Calculated properties

Crystal & Symmetry & Method & Result \\
\hline
Zr$_3$CoC & Cmcm, orthorhombic & r²SCAN & E_above_hull 70 meV per atom; cohesive energy 6.38 eV/atom; N(E$_F$) 0.68 per eV per atom; unrenormalised electronic heat capacity coefficient 8.05 mJ/(mol K²); ρ 6.84 g/cm³ \\
Sr$_9$Sb$_3$N$_2$ & P$\bar{3}$m1, trigonal & r²SCAN+rVV10 & E_above_hull 56 meV per atom; cohesive energy 3.55 eV/atom; N(E$_F$) 0.19 per eV per atom; unrenormalised electronic heat capacity coefficient 6.2 mJ/(mol K²); ρ 4.62 g/cm³; SOC-corrected formation energy -1.012 eV/atom \\
Eu$_2$As$_2$O$_7$ & P1, triclinic & r²SCAN & E_above_hull 0.0 meV per atom; cohesive energy 5.06 eV/atom; N(E$_F$) 0.98 per eV per atom; unrenormalised electronic heat capacity coefficient 25.3 mJ/(mol K²); ρ 6.08 g/cm³ \\
Zr$_2$V$_3$W & R$\bar{3}$m, rhombohedral & r²SCAN & E_above_hull 33 meV per atom; cohesive energy 5.57 eV/atom; N(E$_F$) 1.37 per eV per atom; unrenormalised electronic heat capacity coefficient 19.32 mJ/(mol K²); ρ 8.40 g/cm³; SOC-corrected formation energy -0.008 eV/atom \\